r2SCAN meta-GGA gives gold indium germanide (Au3InGe) in P2_1/m an ε2 at 3 eV excluding the intraband (Drude) term of 10 and an ε2 at 5 eV excluding the intraband (Drude) term of 4.9. r2SCAN meta-GGA gives strontium iridium platinum silicide (Sr2Ir3PtSi4) in P-4m2 an ε2 at 3 eV excluding the intraband (Drude) term of 9.1 and an ε2 at 5 eV excluding the intraband (Drude) term of 5.3. r2SCAN meta-GGA predicts that zirconium aluminum silicide (Zr4AlSi) in P4/mcc has an ε2 at 0.5 eV excluding the intraband (Drude) term of 59, an ε2 at 0.75 eV excluding the intraband (Drude) term of 40, an ε2 at 1 eV excluding the intraband (Drude) term of 33, an ε2 at 1.25 eV excluding the intraband (Drude) term of 25, an ε2 at 1.5 eV excluding the intraband (Drude) term of 20 and an ε2 at 2 eV excluding the intraband (Drude) term of 19. r2SCAN meta-GGA predicts that copper gold germanide (Cu8Au2Ge) in C2/m has an ε2 at 0.5 eV excluding the intraband (Drude) term of 129, an ε2 at 0.75 eV excluding the intraband (Drude) term of 52, an ε2 at 1 eV excluding the intraband (Drude) term of 35, an ε2 at 1.25 eV excluding the intraband (Drude) term of 26, an ε2 at 1.5 eV excluding the intraband (Drude) term of 19 and an ε2 at 2 eV excluding the intraband (Drude) term of 14. r2SCAN meta-GGA predicts that intermetallic Sc4HfRu in P4/mmm has an ε2 at 3 eV excluding the intraband (Drude) term of 12 and an ε2 at 5 eV excluding the intraband (Drude) term of 7.7. r2SCAN meta-GGA gives intermetallic Sc4Cu3Zn in Pmmm an ε2 at 0.5 eV excluding the intraband (Drude) term of 62, an ε2 at 0.75 eV excluding the intraband (Drude) term of 27, an ε2 at 1 eV excluding the intraband (Drude) term of 11, an ε2 at 1.25 eV excluding the intraband (Drude) term of 9.3, an ε2 at 1.5 eV excluding the intraband (Drude) term of 8.7 and an ε2 at 2 eV excluding the intraband (Drude) term of 8.3. r2SCAN meta-GGA gives intermetallic Au3Al in C2/m an ε2 at 0.5 eV excluding the intraband (Drude) term of 40, an ε2 at 0.75 eV excluding the intraband (Drude) term of 33, an ε2 at 1 eV excluding the intraband (Drude) term of 47, an ε2 at 1.25 eV excluding the intraband (Drude) term of 27, an ε2 at 1.5 eV excluding the intraband (Drude) term of 19 and an ε2 at 2 eV excluding the intraband (Drude) term of 13. r2SCAN meta-GGA gives MoZn5 in Cmmm an ε2 at 0.5 eV excluding the intraband (Drude) term of 25, an ε2 at 0.75 eV excluding the intraband (Drude) term of 19, an ε2 at 1 eV excluding the intraband (Drude) term of 17, an ε2 at 1.25 eV excluding the intraband (Drude) term of 21, an ε2 at 1.5 eV excluding the intraband (Drude) term of 21 and an ε2 at 2 eV excluding the intraband (Drude) term of 20.